First-principles data

At the DFT-r2SCAN level, PtCu4Si [C2/m] shows a distance between the nearest copper and silicon atoms of 2.41 Å and a distance between the nearest platinum and silicon atoms of 2.49 Å.